{"formula": "BaCu2AlS4", "sg": "I222", "xc": "r²SCAN", "electronic DOS at the Fermi energy [per eV per atom]": 0.11}
{"formula": "monoclinic BaGeS3", "sg": "C2/m, No. 12", "xc": "r²SCAN+rVV10", "E_f [eV per atom]": -1.32}
{"formula": "Zn3BeSe4", "sg": "P-43m", "case": "at 300 K", "xc": "r²SCAN", "cubic anharmonic force as a percentage of the harmonic force at classical thermal displacements": 19, "% of heat-carrying phonon scattering from 4ph processes": 13, "Wigner coherence term as a percentage of total κL": 1}
{"formula": "monoclinic TaScMg2N4", "sg": "P2/m, No. 10", "xc": "r²SCAN", "effective mass of electrons [m₀]": 0.38}
{"formula": "rhombohedral TeO3", "sg": "R-3c, No. 167", "case": "Nb atom occupying a Te lattice site", "xc": "r²SCAN with HSE06 band edges", "photoluminescence linewidth at 300 K for recombination of a conduction-band electron with the defect in charge state 0 [eV]": 0.64}
{"formula": "tetragonal Nb2Ba3O7", "sg": "I4/mmm, No. 139", "xc": "r²SCAN", "directionally averaged linear thermal expansion coefficient αL at 1000 K [ppm/K]": 10.4, "directionally averaged linear thermal expansion coefficient αL at 1300 K [ppm/K]": 10.5}
{"formula": "AlSb", "case": "Te atom occupying a Sb lattice site, growth conditions giving the lowest defect formation energy", "xc": "r²SCAN+rVV10 with HSE06 band edges", "remark": "further charges may be stable", "midgap formation energy [eV]": 0.48}
{"formula": "hexagonal Ga3Ir2RhMg3", "sg": "P-62m, No. 189", "xc": "r²SCAN", "real part of the relative permittivity at 633 nm": -4.6, "imaginary part of the dielectric function at 633 nm": 12}
{"formula": "monoclinic Al4CuNi2", "sg": "C2/m, No. 12", "xc": "HSE", "N(E) within ~0.2 eV of EF [states/eV per atom]": 0.252}
{"formula": "triclinic WO3", "sg": "P-1, No. 2", "case": "Cu at an interstitial site", "xc": "r²SCAN with HSE06 band edges", "remark": "further charges may be stable", "PL FWHM (300 K, hole capture, initial charge +1) [eV]": 0.56}
{"formula": "rhombohedral SnLa2Se", "sg": "R-3m, No. 166", "xc": "r²SCAN+rVV10", "crystal density [g/cm^3]": 6.17, "formation energy with respect to competing phases [meV/atom]": 43, "cohesion energy [eV per atom]": 5.23, "Fermi-level density of states [per eV per atom]": 0.30}
{"formula": "Ba(NO2)2·H2O", "sg": "P65", "xc": "r²SCAN", "pressure coefficient of the band gap dE_g/dP [meV/GPa]": -50.9, "computed band-gap deformation potential dE_g/d ln V [eV]": 1.38, "computed logarithmic volume derivative of the minimum direct bandgap [eV]": 1.16, "B [GPa]": 27.0}
{"formula": "ScHfPt", "sg": "Pnma", "xc": "r²SCAN", "zz component of the Sc electric-field-gradient tensor in its principal axis system [×10²¹ V/m²]": -1.87, "(Vxx − Vyy)/Vzz at the Sc site": 0.04, "absolute value of the nuclear quadrupole coupling constant of scandium [MHz]": 9.97, "highest Sc NQR frequency [MHz]": 2.14, "zz component of the Hf electric-field-gradient tensor in its principal axis system [×10²¹ V/m²]": 13.4, "(Vxx − Vyy)/Vzz at the Hf site": 0.25}
{"formula": "tetragonal SnP", "xc": "r²SCAN", "bare conduction-electron plasma energy Ep [eV]": 7.39, "unscreened plasma energy (minimum over polarisation directions) [eV]": 2.86, "lowest bulk plasmon energy [eV]": 1.72, "interband threshold energy Eib [eV]": 1.50, "photon-energy span of the clear window above the plasmon [eV]": 0.00, "solar energy absorption of an opaque layer [%]": 39}
{"formula": "monoclinic ZnVTi", "sg": "P21/m, No. 11", "xc": "r²SCAN", "resistivity × MFP, worst axis [×10⁻¹⁶ Ω m²]": 60.3}
{"formula": "monoclinic Sn2AgCaS4", "sg": "P2/m, No. 10", "xc": "r²SCAN", "hyperbolic bandwidth [eV]": 0.00, "mean interband ε″ (800–2500 nm)": 5.3}